DFT results

CdZrF₆ (space group Fm3̄m), (001) face, 12.7 Å film
functional: hybrid DFT (HSE06)
mean distance to the nearest neighbour: 2.028 Å
distance between the film's outermost nuclei: 12.48 Å
shortest distance between two atoms: 1.906 Å

CdZn₂Se₂Te (space group P3m1), on the lattice of MgZn2Se2Te
functional: hybrid DFT (HSE06)
mean distance to the nearest neighbour: 2.529 Å
mean distance from the Cd site to its 4 nearest neighbours: 2.656 Å

La₂NiO₄ (space group I4/mmm), +5.4% shear strain between [100] and [001]
functional: DFT (r2SCAN)
remark: not the ground state
mean distance to the nearest neighbour: 2.131 Å
shortest distance from Ni to its first shell of neighbours: 1.942 Å
longest distance from Ni to its first shell of neighbours: 1.943 Å

In₂AsSb (space group P4/nmm), (100) face, 8.5 Å film
functional: DFT (r2SCAN)
mean distance to the nearest neighbour: 2.817 Å
distance between the film's outermost nuclei: 6.315 Å
shortest distance between two atoms: 2.624 Å

WMoRu₅Ag (space group Amm2), +2.4% biaxial strain in the (001) plane, other dimensions held
functional: DFT (r2SCAN)
mean distance to the nearest neighbour: 2.698 Å
shortest distance from Ru to its first shell of neighbours: 2.639 Å
longest distance from Ru to its first shell of neighbours: 2.886 Å

Nb₂WMo (space group P4/mmm), (110) face, 9.0 Å film
functional: DFT (r2SCAN)
mean distance to the nearest neighbour: 2.729 Å
distance between the film's outermost nuclei: 6.755 Å
shortest distance between two atoms: 2.711 Å

Pd₄Te (space group P4̄2₁c), (110) face, 11.4 Å film
functional: DFT (r2SCAN)
mean distance to the nearest neighbour: 2.646 Å
distance between the film's outermost nuclei: 9.710 Å
shortest distance between two atoms: 2.606 Å

YAuAgAl (space group F4̄3m), on the lattice of YAuAgIn
functional: DFT (r2SCAN)
mean distance to the nearest neighbour: 3.006 Å
mean distance from the Al site to its 8 nearest neighbours: 3.006 Å

TiZrS₃Se (space group Cm), on the lattice of HfZrS3Se
functional: r2SCAN+D3(BJ)
mean distance to the nearest neighbour: 2.502 Å
mean distance from the Ti site to its 6 nearest neighbours: 2.510 Å

Y₂CoAl (space group P4/mmm), (110) face, 7.2 Å film
functional: DFT (r2SCAN)
mean distance to the nearest neighbour: 2.953 Å
distance between the film's outermost nuclei: 5.047 Å
shortest distance between two atoms: 2.787 Å

Y2ScZn (space group P4mm), (110) surface, 4.8 Å film
functional: DFT (r2SCAN)
mean distance to the nearest neighbour: 2.909 Å
distance between the film's outermost nuclei: 2.428 Å
shortest distance between two atoms: 2.718 Å

RuIr4 (space group I4/m), (100) surface, 6.0 Å film
functional: DFT (r2SCAN)
mean distance to the nearest neighbour: 2.605 Å
distance between the film's outermost nuclei: 5.092 Å
shortest distance between two atoms: 2.579 Å

zircon-type YVO₄, -4.5% biaxial strain in the (001) plane, other dimensions held
functional: DFT (r2SCAN)
mean distance to the nearest neighbour: 1.765 Å
shortest distance from Y to its first shell of neighbours: 2.179 Å
longest distance from Y to its first shell of neighbours: 2.412 Å

Hg4CdSe2Te3 (space group Imm2), on the lattice of Hg4ZnSe2Te3
functional: DFT (r2SCAN)
mean distance to the nearest neighbour: 2.722 Å
mean distance from the Cd site to its 4 nearest neighbours: 2.714 Å

BaSiF6 (space group R-3), on the lattice of SrSiF6
functional: DFT (r2SCAN)
mean distance to the nearest neighbour: 1.827 Å
mean distance from the Ba site to its 6 nearest neighbours: 2.751 Å

HgSiTe (space group Pmmn), on the lattice of HgSiSe
functional: DFT-PBEsol
mean distance to the nearest neighbour: 2.679 Å
mean distance from the Te site to its 5 nearest neighbours: 2.744 Å

TiAg₅ (space group P4/mmm), on the lattice of ZrAg5
functional: DFT (r2SCAN)
mean distance to the nearest neighbour: 2.929 Å
mean distance from the Ti site to its 12 nearest neighbours: 2.939 Å

ZrSe3 (space group Cmcm), on the lattice of TiSe3
functional: r2SCAN+D3(BJ)
mean distance to the nearest neighbour: 2.538 Å
mean distance from the Zr site to its 8 nearest neighbours: 2.726 Å

sanmartinite (ZnWO₄), +2.4% uniaxial strain along [001], other dimensions held
functional: DFT (r2SCAN)
mean distance to the nearest neighbour: 1.876 Å
shortest distance from W to its first shell of neighbours: 1.792 Å
longest distance from W to its first shell of neighbours: 2.149 Å

Sc₄Li₃Zn (space group P4/mmm), on the lattice of Sc4Pd3Zn
functional: DFT-PBEsol
mean distance to the nearest neighbour: 2.826 Å
mean distance from the Li site to its 8 nearest neighbours: 2.848 Å

CuGa3P2Te2 (space group P-4m2), on the lattice of CuIn3P2Te2
functional: DFT (r2SCAN)
mean distance to the nearest neighbour: 2.596 Å
mean distance from the Ga site to its 4 nearest neighbours: 2.613 Å

BaCu2AsP (space group I4mm), on the lattice of BaRh2AsP
functional: DFT (r2SCAN)
mean distance to the nearest neighbour: 2.566 Å
mean distance from the Cu site to its 4 nearest neighbours: 2.393 Å

SrGaP (space group P4/nmm), on the lattice of SrSnP
functional: DFT-PBEsol
mean distance to the nearest neighbour: 2.537 Å
mean distance from the Ga site to its first shell of neighbours: 2.277 Å

Lu₂CuN₃ (space group Immm), on the lattice of La2CuN3
functional: DFT-PBEsol
mean distance to the nearest neighbour: 2.102 Å
mean distance from the Lu site to its 7 nearest neighbours: 2.595 Å